* Sc2FeAuC [P4/mmm, tetragonal]: r2SCAN nearest neighbours (Fe–C) 1.85 Å, nearest neighbours (Sc–C) 2.29 Å, nearest neighbours (Sc–Au) 2.95 Å
* MgIrZn [Imma, orthorhombic]: r2SCAN nearest neighbours (Zn–Zn) 2.46 Å, nearest neighbours (Ir–Zn) 2.53 Å, nearest neighbours (Mg–Ir) 2.87 Å
* Hf4NbC5 [I4/m, tetragonal]: r2SCAN nearest neighbours (Nb–C) 2.27 Å, nearest neighbours (Hf–C) 2.30 Å
* Zn4MnO5 [Cm, monoclinic]: r2SCAN+U nearest neighbours (Zn–O) 1.96 Å, nearest neighbours (Mn–O) 2.03 Å
* C7H10N2O [Pca21, orthorhombic]: r2SCAN+rVV10 nearest neighbours (H–O) 0.99 Å, nearest neighbours (H–N) 1.02 Å, nearest neighbours (C–H) 1.08 Å, nearest neighbours (C–N) 1.34 Å
* BaLaGe [Cmcm]: r2SCAN nearest neighbours (La–Ge) 3.17 Å, nearest neighbours (Ba–Ge) 3.40 Å
* YMg2In3 [Cmmm, orthorhombic]: r2SCAN nearest neighbours (Mg–In) 3.12 Å, nearest neighbours (Y–In) 3.19 Å
* Ba2Zn4SnSi3 [P-4m2, tetragonal]: r2SCAN nearest neighbours (Zn–Si) 2.50 Å, nearest neighbours (Zn–Sn) 2.72 Å, nearest neighbours (Ba–Zn) 3.40 Å